According to LDA, Pd₄Pt₂Ge₃ (Amm2) has a cell volume (Z = 2) of 264.1 Å³.
According to PBEsol, PbRu2S6 (P-31m) has a cell volume (9 atoms) of 164.3 Å³ and a volume per atom of 18.26 Å³.
According to PBEsol, BaAg₂S₂ (P-3m1) has a cell volume of 115.2 Å³, a number of formula units Z of 1 and a volume per atom of 23.05 Å³.
At the PET-OMat-S (machine-learned potential) level, Y₃NiCu₂Al₃ (P-62m) shows a cell volume of 170.2 Å³ and a number of formula units Z of 1.
At the r²SCAN level, rock-salt TiC (Fm-3m) shows a cell volume (8 atoms) of 81.06 Å³.
According to r²SCAN, cubic caesium lead chloride has a cell volume of 180.5 Å³, a number of atoms in the cell of 5 and a volume per atom of 36.10 Å³.
At the PET-OMat-S (machine-learned potential) level, FeRh₄AuGa₂ (P4/mmm) (remark: doubtful: it relaxed to a cell whose proportions differ from the given one's by over 8%) shows a cell volume (Z = 1) of 115.6 Å³ and a volume per atom of 14.45 Å³.
According to rVV10, Ti₃MoS₂Se₆ (Pmm2) has a cell volume (12 atoms) of 259.3 Å³.
According to MACE-MPA-0 (machine-learned potential), NbCu₂Zn₃ (P4/mmm) (remark: doubtful: it relaxed to a cell whose proportions differ from the given one's by over 8%) has a cell volume of 84.16 Å³ and a number of formula units Z of 1.
According to Tersoff (force field), Ge₃Si₇ (Cm) has a cell volume of 415.3 Å³ and a number of formula units Z of 2.
At the r2SCAN+rVV10 level, Ba₂BSe₄ (P2₁/m) shows a cell volume of 383.7 Å³ and a number of formula units Z of 2.
According to r2SCAN+rVV10, Sc2ZrAs2Se2 (P2/c) has a cell volume of 637.3 Å³ and a number of atoms in the cell of 28.
According to GFN1-xTB (tight binding), CSi3 (R3m) has a cell volume (hexagonal axes, 12 atoms) of 195.3 Å³.
According to PBEsol, Cs₂HfBr₅I (I4mm) has a cell volume of 655.0 Å³, a number of atoms in the cell of 18 and a volume per atom of 36.39 Å³.
At the r²SCAN level, Rb₄P₂O₇ (Cm) shows a cell volume (Z = 2) of 493.2 Å³ and a volume per atom of 18.97 Å³.
According to rev-vdW-DF2, K₂CdGeSe₄ (I-4) has a cell volume (16 atoms) of 487.1 Å³.
According to r2SCAN+U, FeSc2TiO5N (P-6m2) has a cell volume (Z = 1) of 113.3 Å³.
According to r²SCAN, Pt₂CoAl₃ (P4/mmm) has a cell volume of 79.92 Å³ and a number of formula units Z of 1.
At the PBEsol level, ZrCrSb (Pnma) shows a cell volume of 224.6 Å³ and a number of formula units Z of 4.
At the r2SCAN+U+rVV10 level, Cs₂KMn₂Cl₇ (I4/mmm) shows a cell volume (Z = 2) of 684.0 Å³ and a volume per atom of 28.50 Å³.
At the r2SCAN+U level, CrIr₂O₆ (P4₂/mnm) shows a cell volume (18 atoms) of 186.5 Å³.
At the PBEsol level, AgMn₂GaTe₄ (I-42m) (remark: not the ground state) shows a cell volume (16 atoms) of 477.1 Å³.
At the PET-OMAD-S (machine-learned potential) level, CuSiSbS (R3m) shows a cell volume (hexagonal axes) of 255.1 Å³ and a number of atoms in the cell of 12.
At the MS1 level, V4WCr (P4/mmm) shows a cell volume of 79.78 Å³ and a number of atoms in the cell of 6.
At the r²SCAN level, Ag₂BeSnS₄ (I-4) shows a cell volume of 339.5 Å³, a number of atoms in the cell of 16 and a volume per atom of 21.22 Å³.
According to PBE, ScGaO₃ (R-3) has a cell volume (hexagonal axes, 30 atoms) of 330.7 Å³ and a volume per atom of 11.02 Å³.
According to PET-OMat-S (machine-learned potential), Fe₃Cu (Cmmm) has a cell volume (8 atoms) of 93.50 Å³ and a volume per atom of 11.69 Å³.
At the r2SCAN+rVV10 level, LiBi₃O₄I₂ (Amm2) shows a cell volume of 411.8 Å³ and a number of atoms in the cell of 20.
According to r²SCAN, Rb2VF4 (I4/mmm) has a cell volume of 239.1 Å³ and a number of atoms in the cell of 14.
At the r²SCAN level, half-Heusler LiInGe shows a cell volume (12 atoms) of 251.5 Å³.
According to LDA, TaP (tantalum monophosphide) (Pnma) has a cell volume (8 atoms) of 123.7 Å³.
According to r²SCAN, SrCa₂P₂ (P-3m1) has a cell volume (5 atoms) of 143.3 Å³.